DFT results

Crystal & Space group & Case & Method & Theoretical minimum vertical band gap [eV] \\
\hline
Bi2O2Se (bismuth oxyselenide) & No. 139 & uniaxial strain ε = -1% along [100] & LDA & 1.278 \\
Cd2 S5 Se1 Zn4 & No. 1 & +3% uniaxial deformation along [001], cell otherwise fixed & r2SCAN+SOC & 1.831 \\
Zn4SSe2Te & I-42m & -3% uniaxial strain along [001], other dimensions held & r2SCAN+rVV10+SOC & 1.856 \\
Cd6S3Se2Te & R3m & - & HSE06 & 0.772 \\